First-principles data

[hybrid DFT (HSE06)] cubic indium oxide, defect pair of substitutional magnesium on the indium site and substitutional nitrogen on the oxygen site (Mg(In)–N(O)): metastable (+3/+2) CTL above the VBM = 1.01 eV, metastable (+3/+2) CTL below the CBM = 1.60 eV, metastable (+1/0) CTL above the VBM = 2.44 eV, metastable (+1/0) CTL below the CBM = 0.17 eV, metastable (0/-1) CTL above the VBM = 2.27 eV, metastable (0/-1) CTL below the CBM = 0.33 eV
[vdW-DF2] monoclinic AlNiLa [C2/m]: mean density of states in a window of roughly ±0.2 eV centred on EF = 0.519 states/eV per atom